Computed values

Within HSE06, Tl3PmDy2S6 [C2/m] (remark: 4f levels left out) is found to have a calculated direct gap Eg^dir of 2.56 eV, a calculated band gap including spin-orbit coupling of 2.07 eV and a calculated lowest direct energy gap with spin–orbit effects of 2.38 eV.
C30H36N2O2 [P-1] was studied in HSE06, where its calculated direct gap Eg^dir equals 3.44 eV and its calculated band gap including spin-orbit coupling equals 3.31 eV.
NbRhSn half-Heusler was studied in r2SCAN, where its calculated direct gap Eg^dir equals 1.16 eV and its calculated band gap including spin-orbit coupling equals 0.86 eV.
BaMg2Sb2 [I4/mmm] was studied in r2SCAN+rVV10, where its calculated direct gap Eg^dir equals 0.94 eV and its calculated band gap including spin-orbit coupling equals 0.61 eV.
Within HSE06, NaRhSi2O6 [C2/c] is found to have a calculated direct gap Eg^dir of 3.80 eV and a calculated band gap including spin-orbit coupling of 3.78 eV.
Within HSE06, Gd3CmZr4O14 [R-3m] is found to have a calculated direct gap Eg^dir of 4.45 eV and a calculated band gap including spin-orbit coupling of 3.77 eV.
Within HSE06, Bi2MgO4 [P42/mbc] is found to have a calculated direct gap Eg^dir of 3.49 eV, a calculated band gap including spin-orbit coupling of 3.35 eV, a mass per unit volume of 7.39 g/cm^3 and a formation energy with respect to competing phases of 8 meV atom⁻¹.
Tl2O3 [Ia-3] was studied in HSE06, corrected for spin-orbit coupling, where its calculated direct gap Eg^dir equals 0.29 eV. In experiments on Tl2O3 (Ia-3), the band gap is 1.4 eV.
ZrSnCl6 [R-3] was studied in HSE06, where its calculated direct gap Eg^dir equals 3.19 eV, its calculated band gap including spin-orbit coupling equals 3.07 eV and its calculated lowest direct energy gap with spin–orbit effects equals 3.16 eV.
Within HSE06, CuScSnSe3 [P21/m] is found to have a calculated direct gap Eg^dir of 1.86 eV, a calculated band gap including spin-orbit coupling of 1.33 eV and a calculated lowest direct energy gap with spin–orbit effects of 1.79 eV.
Within r2SCANh, cubic K3Sb is found to have a calculated direct gap Eg^dir of 1.71 eV and a mass per unit volume of 2.64 g/cm^3. Experimentally, it has a band gap of 1.4 eV (cubic, p-type) and a density of 2.59 g/cm³ (cubic, BiF3 type, X-ray density).
Within HSE06, RaLuFe4O7 [P1] is found to have a calculated direct gap Eg^dir of 2.18 eV and a calculated band gap including spin-orbit coupling of 2.11 eV.
Within HSE06, MgHgSe2 [Pmn21] is found to have a calculated direct gap Eg^dir of 1.33 eV.
Within HSE06, Nd2WO6 [P212121] (remark: 4f levels left out) is found to have a calculated direct gap Eg^dir of 4.89 eV, a calculated band gap including spin-orbit coupling of 4.80 eV and a calculated lowest direct energy gap with spin–orbit effects of 4.80 eV.
Within r2SCAN+rVV10, YGaS3 [Ama2] is found to have a calculated direct gap Eg^dir of 2.21 eV.
Within HSE06, Be7B2C3 [R3m] is found to have a calculated direct gap Eg^dir of 3.37 eV.
Within HSE06, CrWO3 [P2_1/c] is found to have a calculated direct gap Eg^dir of 1.36 eV.
Within HSE06, SrLa2Te4 [I-42d] is found to have a calculated direct gap Eg^dir of 1.90 eV.
Within HSE06, YMn2PaO8 [C2] is found to have a calculated direct gap Eg^dir of 2.99 eV and a calculated band gap including spin-orbit coupling of 2.83 eV.
Within HSE06, HfTe3O8 [Ia-3] is found to have a calculated direct gap Eg^dir of 5.31 eV, a mass per unit volume of 6.11 g/cm^3 and a formation energy with respect to competing phases of -22 meV atom⁻¹.
Within HSE06, Tl2Cu3(SeO3)6 [P-1] is found to have a calculated direct gap Eg^dir of 3.56 eV and a calculated band gap including spin-orbit coupling of 3.48 eV.
Ce3Pd3Bi4 [I-43d] was studied in BEEF-vdW, where its calculated direct gap Eg^dir equals 0.21 eV.
Sc3CrO6 [R-3] was studied in r2SCAN+U, where its calculated direct gap Eg^dir equals 3.27 eV.
Within HSE06, Tl3Hg2Cl7 [I4/mmm] is found to have a calculated direct gap Eg^dir of 2.42 eV, a calculated band gap including spin-orbit coupling of 1.55 eV and a calculated lowest direct energy gap with spin–orbit effects of 2.40 eV.